OFR2 gives ordered AlSnSe1.5S0.5 in Fmm2 (-4.5% uniaxial strain parallel to [010]) a V/N of 24.5 Å3/atom.
BEEF-vdW predicts that CdZn4Se3Te2 in Cm has a V/N of 27.6 Å3/atom.
r2SCAN predicts that LaScIr in Pnma has a C_abs/V of a small sphere in water (400–700 nm) of 15 μm²/μm³ and a C_abs/V of a small sphere in water (700–1350 nm) of 6.8 μm²/μm³.
r2SCAN+D3(BJ) predicts that C12H16Cl2AuN4O2 in P-1 (under biaxial strain of -1.6% in the (001) plane) has a V/N of 9.8 Å3/atom.